Calculated properties

formula, space group, case, functional, band gap by G0W0 from r2SCAN [eV], least direct gap within one spin by G0W0 from r2SCAN [eV], splitting of the conduction edge between the spins by G0W0 from r2SCAN [eV], splitting of the valence edge between the spins by G0W0 from r2SCAN [eV]
ZrMoO4, I4_1/amd, start: r²SCAN, G₀W₀@r2SCAN, 2.59, 3.21, 0.31, 1.56